Computed values

[r2SCAN+U] Li3Ni(PO4)2 (C2/m, monoclinic): mean Bader charge (Li) = 0.91 e, mean Bader charge (Ni) = 1.51 e, mean Bader charge (P) = 3.87 e, mean Bader charge (O) = -1.50 e
[r2SCAN] HfTi2Pd4As4 (Pm, monoclinic): mean Bader charge (Hf) = 1.80 e, mean Bader charge (Ti) = 1.46 e, mean Bader charge (Pd) = -0.45 e, mean Bader charge (As) = -0.73 e